Within DFT-r2SCAN, Sc$_{3}$Sb$_{2}$Te [Immm] is found to have a conventional cell volume (Z = 2) of 305.6 Å³.
LaBa$_{2}$S$_{3}$ [P-3m1] was studied in r²SCAN+rVV10, where its volume of the conventional unit cell equals 177.6 Å³, its number of atoms in the cell equals 6 and its volume per atom equals 29.60 Å³.
Zr$_{2}$BTe [P6$_{3}$/mmc] was studied in DFT-r2SCAN, where its volume of the unit cell equals 155.3 Å³ and its number of atoms in the cell equals 8.
Au$_{2}$PbSiSe$_{4}$ [I222] was studied in MS0, where its cell volume equals 453.1 Å³ and its number of atoms in the cell equals 16.
Within DFT-PBEsol, CuAcSi [P6$_{3}$/mmc] is found to have a unit cell volume of 134.8 Å³ and a number of formula units Z of 2.
Ni$_{4}$PtPd$_{2}$Co [P4/mmm] was studied in DFT-PBEsol, where its unit cell volume (Z = 1) equals 97.34 Å³.
Within PET-MAD-S 1.6 (machine-learned potential), GeScInTe4 [I-4m2] is found to have a unit cell volume of 424.0 Å³, a number of atoms in the cell of 14 and a volume per atom of 30.28 Å³.
Within PBEsol+D3(BJ), Rb$_{3}$BrI$_{2}$ [P-3m1] is found to have a volume of the unit cell (Z = 1) of 255.8 Å³.
Sc$_{2}$BiF$_{3}$ [C2/m] was studied in r²SCAN+rVV10, where its volume of the unit cell (12 atoms) equals 205.2 Å³ and its volume per atom equals 17.10 Å³.
Within DFT-PBEsol, NbRuCoAl [F-43m] is found to have a unit cell volume of 218.6 Å³, a number of atoms in the cell of 16 and a volume per atom of 13.66 Å³.
sphalerite-type CdSe was studied in DFT (LDA), where its unit cell volume equals 218.6 Å³ and its number of formula units Z equals 4.
Within DFT-r2SCAN, Pb$_{3}$SnSSe$_{3}$ [Pmm2] is found to have a unit cell volume (Z = 1) of 228.7 Å³.